compound & method & work of interfacial separation [J/m^2] & minimum distance across the interface d_min [angstrom] & interface dipole potential [eV] \\
\hline
film of orthorhombic ZnSb (001) on cubic MgO (100) & r2SCAN+rVV10 & 0.315 & 3.21 & 0.139 \\